Ge4Se3S (space group Pmn21) was studied in HSE06, where its conventional cell volume (16 atoms) equals 365.3 Å³ and its volume per atom equals 22.83 Å³. triclinic NiInHfS₃ (space group P1̄) was studied in r2SCAN, where its unit cell volume (24 atoms) equals 494.9 Å³. Within GFN1-xTB (tight binding), cubic Si₅Ge₃ (space group P4̄3m) is found to have a unit cell volume of 182.7 Å³, a number of atoms in the cell of 8 and a volume per atom of 22.83 Å³. Within HSE06, rhombohedral Li₆ZnV₃O₃H₆F₂₃ (space group R3) is found to have a unit cell volume (hexagonal axes, 126 atoms) of 1974 Å³ and a volume per atom of 15.67 Å³. Within r2SCAN, trigonal Ca₂Bi₂O₇ (space group P3₁21) is found to have a volume of the conventional unit cell of 929.9 Å³, a number of formula units Z of 6 and a volume per atom of 14.09 Å³. Within r2SCAN, tetragonal potassium cadmium trifluoride is found to have a conventional cell volume (Z = 2) of 162.4 Å³. Within r2SCAN, tetragonal Zr₃Ge₂ (space group P4/mbm) is found to have a unit cell volume of 195.0 Å³ and a number of atoms in the cell of 10. Within r2SCAN, tetragonal MnFe₂CoBe₈ (space group P4̄m2) is found to have a cell volume of 104.8 Å³ and a number of formula units Z of 1. rhombohedral LiHf₃N₄ (space group R3̄m) was studied in r2SCAN, where its unit cell volume (hexagonal axes) equals 277.0 Å³, its number of formula units Z equals 3 and its volume per atom equals 11.54 Å³. Within r2SCAN, orthorhombic TiPdGe (space group Pnma) is found to have a volume of the conventional unit cell of 186.0 Å³ and a number of atoms in the cell of 12. Within HSE06, tetragonal BaIrPb (space group P4/nmm) is found to have a unit cell volume of 177.5 Å³ and a number of formula units Z of 2. monoclinic NaMnO₂ (sodium manganese(III) oxide) (space group P2₁/c) was studied in r²SCAN+U, where its cell volume V (16 atoms) equals 178.2 Å³. cubic Sc₃Cu₂ZnN (space group Fd3̄m) was studied in PBEsol, where its unit cell volume equals 1613 Å³ and its number of atoms in the cell equals 112. Within SevenNet-l3i5 (machine-learned potential), rhombohedral PbFe₂TiO₆ (space group R3) is found to have a cell volume (hexagonal axes) of 359.6 Å³ and a number of atoms in the cell of 30. HfVBr6 (space group R3) was studied in r²SCAN+U, where its unit-cell volume (hexagonal axes) equals 744.7 Å³ and its number of formula units Z equals 3. Within PBEsol, trigonal HfCrCN (space group P3m1) (remark: not the ground state) is found to have a cell volume V (8 atoms) of 83.22 Å³. Within PBE+U, tetragonal K₅Fe₂MnO₆ (space group I4̄2d) is found to have a unit cell volume of 1063 Å³ and a number of formula units Z of 4. trigonal Cd₂SeTe (space group P3m1) was studied in PBEsol, where its cell volume V equals 124.3 Å³ and its number of atoms in the cell equals 4. cubic WRu₃ (space group Pm3̄m) was studied in N12, where its cell volume equals 55.99 Å³, its number of formula units Z equals 1 and its volume per atom equals 14.00 Å³. orthorhombic MgCd₂ZnO₄ (space group Amm2) was studied in MACE-MPA-0 (machine-learned potential), where its unit cell volume (16 atoms) equals 231.7 Å³. MgHgZnS3 (space group P3m1) was studied in PBEsol, where its unit-cell volume equals 134.0 Å³ and its number of atoms in the cell equals 6. Within PBEsol, rhombohedral LiInO₂ (lithium indate) (space group R3m) is found to have a unit cell volume (hexagonal axes, 12 atoms) of 137.7 Å³ and a volume per atom of 11.47 Å³. Within r2SCAN, monoclinic CdZn₂SSe₂ (space group Cm) is found to have a unit cell volume (Z = 2) of 281.3 Å³ and a volume per atom of 23.44 Å³. Within PBEsol, tetragonal HfNi₂Si₃ (space group P4̄m2) is found to have a volume of the unit cell (6 atoms) of 87.55 Å³.